Computed values

Calculations on ZnCdMg2O4 [R3m] with r2SCAN+D4 yield a cell volume (hexagonal axes) of 245.6 Å³, a number of atoms in the cell of 24 and a volume per atom of 10.23 Å³.
Calculations on AlSCl [P3m1] with r2SCAN+D3(BJ) yield a unit-cell volume of 69.61 Å³, a number of formula units Z of 1 and a volume per atom of 23.20 Å³.
With MACE-MPA-0 (machine-learned potential), we obtain for HfSnS4 [Cm] a volume of the unit cell of 617.9 Å³ and a number of formula units Z of 4.
With DFT-HSE06, we obtain for Ir2Ba3O9 [P-3m1] a unit cell volume of 205.0 Å³ and a number of atoms in the cell of 14.
With DFT-r2SCAN, we obtain for Rh3SrAs2 [C2/m] a unit cell volume (36 atoms) of 631.1 Å³.
With r2SCAN+rVV10, we obtain for 1T-ZrS2 a unit cell volume of 68.52 Å³, a number of atoms in the cell of 3 and a volume per atom of 22.84 Å³.
Calculations on SnTl2Cl6 [Fm-3m] with r2SCAN+rVV10 yield a unit cell volume (Z = 4) of 961.6 Å³.
Calculations on Ti3Cr5Li4O16 [Cm] with r2SCAN+U yield a unit cell volume (Z = 2) of 552.7 Å³.
Calculations on LaAu5Ga3 [Cmcm] with DFT-r2SCAN yield a unit cell volume (36 atoms) of 727.9 Å³.
Calculations on Zn4SSe2Te [C2/m] with DFT-r2SCAN yield a unit cell volume of 314.0 Å³ and a number of atoms in the cell of 16.
With AM05, we obtain for In2GaAl2Sb5 [R3m] a volume of the unit cell (hexagonal axes) of 944.5 Å³ and a number of atoms in the cell of 30.
With r2SCAN+rVV10, we obtain for RuPd2Te6 [Pnnm] a cell volume (Z = 2) of 437.2 Å³.